{"compound": "orthorhombic SrYCuSe3", "space_group": "Cmcm", "method": "DFT (PBEsol)", "mean electron mass [electron masses]": 0.68}
{"compound": "hexagonal Ca3AgIn3Si2", "space_group": "P-62m", "method": "r2SCAN meta-GGA", "interband ε2 (0.5 eV)": 8.6, "interband ε2 (0.75 eV)": 9.7, "interband ε2 (1 eV)": 23, "interband ε2 (1.25 eV)": 41, "interband ε2 (1.5 eV)": 29, "interband ε2 (2 eV)": 33}
{"compound": "cubic HfOS", "space_group": "P2_13", "system": "+3% uniaxial strain along [001], other dimensions held", "method": "TPSS", "calculated band gap [eV]": 2.90}
{"compound": "Mg3HgSe4", "space_group": "P-43m", "system": "electrons", "method": "HSE06 + SOC", "highest power factor over relaxation time (300 K) [×10¹⁰ W/(m K² s)]": 1.7, "highest power factor over relaxation time (600 K) [×10¹⁰ W/(m K² s)]": 4.6, "highest power factor over relaxation time (900 K) [×10¹⁰ W/(m K² s)]": 9.8}
{"compound": "trigonal Pd2Ag7", "space_group": "P-31m", "system": "(10-10) slab, 8.5 Å film", "method": "r²SCAN+SOC", "remark": "doubtful", "density of states within about 0.2 eV of the Fermi level [states/eV per atom]": 0.384}
{"compound": "monoclinic C14H16N14Zn", "space_group": "C2/m", "method": "r²SCAN+rVV10", "gap slope with pressure [meV/GPa]": -1.5, "calculated gap slope with log volume [eV]": 0.03, "calculated least direct gap slope with log volume [eV]": -0.02, "hydrostatic bulk modulus [GPa]": 20.4}
{"compound": "tetragonal YCuSn2", "space_group": "P4/nmm", "method": "r2SCAN meta-GGA", "mean Bader charge (Y) [e]": 1.60, "mean Bader charge (Cu) [e]": -0.45, "mean Bader charge (Sn) [e]": -0.57}
{"compound": "bixbyite In2O3", "space_group": "Ia-3", "system": "substitutional strontium on the indium site, site 8a at 0 0 0", "method": "r²SCAN with HSE06 band edges", "transition level above valence band (0/-1) [eV]": 0.92, "transition level below conduction band (0/-1) [eV]": 1.68}
{"compound": "Cs4Ca3Cl10", "space_group": "I4/mmm", "method": "r²SCAN+rVV10", "energy of formation [eV per atom]": -2.65}
{"compound": "monoclinic RbAgPS3", "space_group": "C2/m", "method": "r²SCAN+rVV10", "energy above hull [meV/atom]": 0.0, "cohesive energy [eV/atom]": 3.50, "density [g/cm³]": 3.57}
{"compound": "orthorhombic UTeBr", "space_group": "Pmmn", "method": "r²SCAN+rVV10 shifted to the HSE06 gap", "refractive index at long wavelengths": 2.47, "electronic permittivity": 6.12, "refractive index at 589 nm": 2.23, "birefringence at long wavelengths": 0.344, "birefringence at 589 nm": 0.696, "onset of direct absorption at 1 per μm [eV]": 1.70}
{"compound": "hexagonal Ti5InGa3", "space_group": "P6_3/mcm", "method": "r2SCAN meta-GGA", "elastic constant (C11) [GPa]": 196, "elastic constant (C12) [GPa]": 115, "elastic constant (C13) [GPa]": 51.1, "elastic constant (C33) [GPa]": 245, "elastic constant (C44) [GPa]": 59.7}
{"compound": "chalcopyrite MgSiP2", "system": "antisite silicon on the phosphorus sublattice", "method": "r²SCAN with HSE06 band edges", "transition level above valence band (+1/0) [eV]": 0.51, "transition level below conduction band (+1/0) [eV]": 1.49, "transition level above valence band (0/-1) [eV]": 1.24, "transition level below conduction band (0/-1) [eV]": 0.76}
{"compound": "rhombohedral SnNb2O6", "space_group": "R3m", "method": "r2SCAN meta-GGA", "highest phonon frequency [cm-1]": 941, "highest longitudinal phonon frequency at gamma [cm-1]": 936, "mean phonon frequency [cm-1]": 342, "Debye temperature of the mean phonon frequency [K]": 657, "widest phonon gap [cm-1]": 88, "zero point energy [meV/atom]": 63.7}
{"compound": "orthorhombic Sr4MnTiO8", "space_group": "Cmmm", "method": "r²SCAN+U", "hole mass (along b) [m_e]": 1.2, "hole mass (along a) [m_e]": 2.8, "hole mass (along c) [m_e]": 3.2}
{"compound": "rhombohedral ZnGeH6", "space_group": "R-3", "method": "HSE06 hybrid DFT", "calculated band gap [eV]": 0.00}
{"compound": "Y3CoAl3Si2", "space_group": "P-62m", "method": "r2SCAN meta-GGA", "interband ε2 (0.5 eV)": 12, "interband ε2 (0.75 eV)": 7.2, "interband ε2 (1 eV)": 17, "interband ε2 (1.25 eV)": 21, "interband ε2 (1.5 eV)": 20, "interband ε2 (2 eV)": 23}
{"compound": "CuSeF", "space_group": "P2/m", "method": "HSE06 hybrid DFT", "calculated band gap [eV]": 0.00}
{"compound": "MnRhGeO6", "space_group": "P42nm", "method": "r²SCAN + SOC", "orbital moments (spins along c, Mn) [μB]": -0.016, "orbital moments (spins along c, Rh) [μB]": 0.048, "orbital moments (spins along a, Mn) [μB]": -0.018, "orbital moments (spins along a, Rh) [μB]": 0.042}
{"compound": "tetragonal BaNiRuP2", "space_group": "I-4m2", "method": "HSE06 hybrid DFT", "sizes of the largest moments within atomic spheres (Ni) [μB]": 0.47, "sizes of the largest moments within atomic spheres (Ru) [μB]": 0.18}
{"compound": "rhombohedral Zr6InC", "space_group": "R-3", "system": "(11-20) slab, 12.8 Å film", "method": "r2SCAN meta-GGA", "mean distance to the nearest neighbour [Å]": 2.347, "distance between the film's outermost nuclei [Å]": 11.79, "shortest distance between two atoms [Å]": 2.127}
{"compound": "rhombohedral SrSn2As2(0001)/cubic ScF3(110)", "method": "r²SCAN+rVV10", "remark": "this method failed a lab check: work of separation", "work of separation [J/m²]": 0.238}
{"compound": "tetragonal LaMnPdSi2", "space_group": "I-4m2", "method": "r2SCAN meta-GGA", "colour CIELAB (L*)": 75, "colour CIELAB (a*)": -3, "colour CIELAB (b*)": 1, "colour CIELAB (C*)": 3}
{"compound": "cubic HfTiCuZn", "space_group": "F-43m", "method": "r2SCAN meta-GGA", "largest spin moment within a sphere [μB]": 0.97}
{"compound": "Ir2InGa2", "space_group": "P4/mbm", "method": "r2SCAN meta-GGA", "remark": "metallic, and in good metals electrons carry most of the heat", "bulk over shear modulus": 3.37, "longitudinal sound speed [km/s]": 4.34, "transverse sound speed [km/s]": 2.00, "mean sound speed [km/s]": 2.25, "Debye temperature [K]": 267, "minimum lattice thermal conductivity [W/(m K)]": 0.73}
{"compound": "monoclinic FeV2S4", "space_group": "C2/m", "method": "HSE06 hybrid DFT", "calculated least direct gap [eV]": 1.19}
{"compound": "monoclinic CeAc2CoO6", "space_group": "P2_1/c", "method": "r²SCAN+U", "electron density of states mass [m_e]": 32, "effective density of conduction states at 300 K [per cm³]": 4.6e+21, "distance to the next conduction band of its spin [eV]": 0.02, "hole mass [m_e]": 1.9, "hole density of states mass [m_e]": 2.0, "effective density of valence states at 300 K [per cm³]": 7e+19}
{"compound": "monoclinic CaAu2GeSe2S2", "space_group": "C2", "method": "r²SCAN and r²SCAN+rVV10", "largest Pockels coefficient [pm/V]": 1.83, "largest n3r [pm/V]": 32.1, "largest n3r over the permittivity along the field [pm/V]": 3.84}
{"compound": "triclinic CeAgH2Br8", "space_group": "P-1", "method": "r²SCAN+rVV10", "energy of formation [eV per atom]": -0.87}
{"compound": "rhombohedral SrRhCu2Ga4", "space_group": "R-3m", "method": "r2SCAN meta-GGA", "states at the Fermi level [per eV per atom]": 0.32}
{"compound": "orthorhombic AlTa2O6", "space_group": "Cmmm", "method": "r²SCANh", "calculated band gap [eV]": 1.14}
{"compound": "monoclinic Cs6H3ClF2", "space_group": "C2/m", "method": "r²SCAN+rVV10", "hole mass (along b) [m_e]": 9.5, "hole mass (at 23° from [101]) [m_e]": 23, "hole mass (at 18° from [10−1]) [m_e]": 29}